With r²SCAN, we obtain for Ti$_{3}$MoB$_{4}$ (Pm, monoclinic) a unit cell volume of 83.28 Å³ and a number of atoms in the cell of 8.